r2SCAN run on trigonal GeSi2Sn [P-3m1, No. 164], As_Ge center, substitution level 1/8 finished: substitution energy = 0.51 eV
r2SCAN run on amorphous In0.1429Ga0.1429Zn0.1429O0.5714, Os_In center, site-averaged (remark: the same calculation in HSE06 failed its lab check; a learned potential made the glass; only 3 of 6 sites gave a value) finished: transition level above valence band (0/-1) = 2.70 eV
r2SCAN run on double perovskite Eu2IrMgO6 finished: states at the Fermi level per eV per atom of its element (Eu 5d) = 0.066, states at the Fermi level per eV per atom of its element (Eu 4f) = 2.35, states at the Fermi level per eV per atom of its element (Ir 5d) = 1.47, states at the Fermi level per eV per atom of its element (O 2p) = 0.20
r2SCAN run on tetragonal AsFeNPa [P4/nmm, No. 129] finished: plasma frequency = 1.27 eV, rms Fermi velocity = 2.26 ×10⁵ m/s, resistivity times mean free path = 79.7 ×10⁻¹⁶ Ω m², lowest plasma frequency = 0.96 eV, highest plasma frequency = 1.40 eV, resistivity times mean free path along best axis = 68.3 ×10⁻¹⁶ Ω m²
r2SCAN run on rhombohedral N5Sc8 [R-3m, No. 166] finished: rms displacement at 298 K (Sc, c) = 0.065 Å, rms displacement at 298 K (Sc, perpendicular to c) = 0.064 Å, rms displacement at 298 K (N, c) = 0.074 Å, rms displacement at 298 K (N, perpendicular to c) = 0.067 Å
r2SCAN run on orthorhombic Ba2F2MnS3 [Pnma, No. 62] finished: volume = 22.7 Å³ per atom
r²SCAN+rVV10 run on CuGaS2(101)/BeO(11-20) interface finished: work of separation = 0.31 J/m², shortest distance across = 2.13 Å, interface dipole = 0.71 eV
PBEsol+DMFT run on MnPdNi2 [P4/mmm] finished: largest lasting moment of a d shell in the paramagnet = 3.661 μB, largest instantaneous moment of a d shell = 3.796 μB